According to PBEsol, NaBrF₂ (P6₃/mmc) has a frequency of the lowest Γ-point optical mode (negative values denote imaginary frequencies) of -39.48 cm-1, a one-third of the trace of the high-frequency dielectric tensor of 2.443 and a n_avg (long-wavelength limit, mean over directions) of 1.563.

At the r2SCAN level, CuU₃O₁₀ (P1̄) shows a Cu RMS displacement per axis at 298 K of 0.087 Å, a U RMS displacement per axis at 298 K of 0.067 Å and an O RMS displacement per axis at 298 K of 0.105 Å.

According to r²SCAN + SOC, free carriers (electrons) in CaZrGe₂O₇ (C2) has a Seebeck coefficient (1e+18 cm⁻³ doping, 600 K) of -500 μV K⁻¹, a Seebeck coefficient (1e+19 cm⁻³ doping, 600 K) of -304 μV K⁻¹, a Seebeck coefficient (1e+20 cm⁻³ doping, 600 K) of -130 μV K⁻¹ and a Seebeck coefficient (1e+21 cm⁻³ doping, 600 K) of -55 μV K⁻¹.

According to r2SCAN, LaAg(CO₃)₂ (C2/c) has a high-frequency edge of the phonon DOS of 1596 cm-1 and a highest LO phonon frequency at Γ of 1595 cm-1.

According to r²SCAN+rVV10, PuHCl₂ (R3m) has a volume of 20.9 Å^3/atom.

At the r²SCAN+rVV10 and r²SCAN level, Zr₂Se₃S (Pmn2₁) shows a ν of the strongest IR band of 121 cm-1, a maximum IR mode intensity of 1515 km/mol, a sum of infrared (IR) band intensities of 3956 km/mol and a highest longitudinal-optic (LO) polar mode frequency of 311 cm-1.

According to r2SCAN, Sc₄Pd₂PtAg (R3̄m) has a real dielectric function ε1(633 nm) of -5.4 and an imaginary part of the dielectric function at 633 nm of 6.1.

According to r²SCAN+rVV10, Mg(H2PO4)2·4H2O (P-1) has a mean Mg Bader volume of 4.6 Å^3, a mean H Bader volume of 1.6 Å^3, a mean P Bader volume of 2.8 Å^3 and a mean O Bader volume of 16.7 Å^3.

At the r2SCAN level, Mg₄Ga₂Al (P1̄) shows a mean Mg Bader volume of 8.5 Å^3, a mean Ga Bader volume of 35.4 Å^3 and a mean Al Bader volume of 34.0 Å^3.

At the HSE06 level, free carriers (electrons) in LiSmCu₂P₂ (P3̄m1) shows a Seebeck coefficient (1e+18 cm⁻³ doping, 300 K) of -9 μV K⁻¹, a Seebeck coefficient (1e+19 cm⁻³ doping, 300 K) of -9 μV K⁻¹, a Seebeck coefficient (1e+20 cm⁻³ doping, 300 K) of -10 μV K⁻¹ and a Seebeck coefficient (1e+21 cm⁻³ doping, 300 K) of -15 μV K⁻¹.

According to r²SCAN+U, ZnCrP₂O₇ (P1̄) has a net magnetization of 0.36 μB/atom.

At the HSE06 level, the (0001) face of Ni₃Cu₂Al (P3̄m1) (18.5 Å thick layer) (remark: doubtful: it includes the strain energy of another functional's geometry) shows a surface formation energy of 2.02 J/m².

At the r²SCAN with HSE06 band edges level, a Li_Cd center in MgCd₇O₈ (P3m1) (on the 1b lattice site, (x, y, z) = (1/3, 2/3, 0.49)) shows a number of unpaired electrons (q = +1) of 0.00, a number of unpaired electrons (q = 0) of 1 and a number of unpaired electrons (q = -1) of 0.00.

At the r²SCAN with HSE06 band edges level, a Co_Ga center in GaAlP₂ (I4̄2d) shows a (+/0) CTL above the VBM of 0.18 eV, a donor ionization energy (+/0) of 2.11 eV, an acceptor ionization energy (0/-) of 0.63 eV and a (0/-) CTL below the CBM of 1.65 eV.

According to r²SCAN+rVV10 with HSE06 band edges, Mg vacancy in MgZnSe2 (Cm) (site 2a at 0 0 0) has a zero-phonon line (ZPL) for electron capture at q = -1 of 1.39 eV, a reorganisation energy λ for electron capture by a centre of charge -1 of 0.44 eV, an average phonon energy for electron capture in charge state -1 of 22 meV, a Huang–Rhys factor S (lower bound, electron capture, q = -1) of 19.9, a classical barrier height Eb for radiationless electron capture at defect charge -1 of 0.51 eV and a PL peak position for radiative electron capture by the -1 charge state of 0.95 eV.

At the r2SCAN level, MgPdAs (P4/nmm) shows an ε2 at 3 eV excluding the intraband (Drude) term of 13 and an ε2 at 5 eV excluding the intraband (Drude) term of 8.2.

According to r²SCAN + SOC, p-type transport in Hg₃BeTe₄ (I4̄2m) (remark: The undoped crystal's own electrons and holes change the coefficient by 10 μV/K or more up to 10¹⁹ per cm³ at 600 K and up to 10¹⁹ at 900 K, and the second set's often at heavier doping and lower temperature too. Those values, of which some even have their sign reversed, hang on the gap, and on giving electrons and holes the same relaxation time. r2SCAN usually makes a gap too narrow. HSE06 gives these bands a gap of 0.60 eV) has a Seebeck coefficient (1e+18 cm⁻³ doping, 900 K) of -89 μV K⁻¹, a Seebeck coefficient (1e+19 cm⁻³ doping, 900 K) of 222 μV K⁻¹, a Seebeck coefficient (1e+20 cm⁻³ doping, 900 K) of 212 μV K⁻¹ and a Seebeck coefficient (1e+21 cm⁻³ doping, 900 K) of 80 μV K⁻¹.

At the r2SCAN level, Rb₂CaSnTe₄ (I4̄2m) shows a bulk modulus B0 of 16 GPa.

According to PET-OMat-S (machine-learned potential), Ni₈In₃AuZn₄ (Immm) has a formation energy per atom of -0.14 eV per atom.

At the r²SCAN+rVV10 level, P63/mmc Hf(10-10) on P63mc ZnO(10-10) shows a shortest interatomic distance across the interface of 1.97 Å and an interfacial dipole energy of -0.40 eV.

According to PBEsol, Ga₄SiGeS₂ (I4̄) has a me* of 0.08 m₀.

According to PBEsol, LaTlSSe (P-6m2) has a harmonic mean of the directional hole effective masses of 0.382 m₀, a Hill shear modulus of 19.50 GPa, an E_VRH of 50.79 GPa, a c11 of 69.95 GPa and a c12 of 31.32 GPa.

According to r²SCAN+rVV10, BaZnMnSe₃ (Cmcm) has a formation energy per atom of -1.35 eV per atom.

According to HSE06 + SOC, p-type transport in romarchite (SnO) has a Seebeck coefficient (1e+18 cm⁻³ doping, 900 K) of -133 μV K⁻¹, a Seebeck coefficient (1e+19 cm⁻³ doping, 900 K) of -78 μV K⁻¹, a Seebeck coefficient (1e+20 cm⁻³ doping, 900 K) of 215 μV K⁻¹ and a Seebeck coefficient (1e+21 cm⁻³ doping, 900 K) of 89 μV K⁻¹.

According to r²SCAN with HSE06 band edges, interstitial H in Ca3Al2P4 (C2/c) (in the growth that favours it most) has a formation energy at the VBM for charge state +1 of 0.57 eV and a formation energy at the VBM for charge state -1 of 2.86 eV.

According to r2SCAN, Hf₄GeP (P4/mcc) has a plasma energy of 3.75 eV, a root-mean-square Fermi velocity of 5.57 ×10⁵ m/s, an electrical resistivity times electron MFP of 21.1 ×10⁻¹⁶ Ω m², a smallest intraband plasma frequency of 2.21 eV, a largest intraband plasma frequency of 5.69 eV and a ρλ along the most favorable axis of 9.93 ×10⁻¹⁶ Ω m².

According to SevenNet-l3i5 (machine-learned potential), PtNi (R3̄m) ((112̄0) biaxial strain, ε = +0.5%) has a volume of 13.6 Å^3/atom.

At the r²SCAN+rVV10 level, Ba₈As₃PBr₄ (R3̄m) shows a shortest Ba–P bond length of 3.20 Å, a shortest Ba–As bond length of 3.23 Å and a shortest Ba–Br bond length of 3.49 Å.

At the r2SCAN level, TlAgTeF6 (P3) shows a ΔE_hull of 57 meV atom⁻¹, an atomization energy per atom of 3.32 eV per atom, a mass density of 5.97 g/cm^3 and a formation energy per atom including spin-orbit coupling of -1.898 eV per atom.

According to r2SCAN, PdCuSb₄ (P2₁/c) has a real dielectric function ε1(633 nm) of -7.4 and an imaginary part of the dielectric function at 633 nm of 32.

According to r2SCAN, Ruddlesden-Popper Ba2ZrO4 (I4/mmm) has a calculated Eg (direct) of 3.76 eV.

At the r²SCAN+U level, Ac4Co3FeO12 (P-1) shows a ΔE_hull of 6 meV atom⁻¹, a mass density of 9.15 g/cm^3 and a formation energy per atom including spin-orbit coupling of -2.615 eV per atom.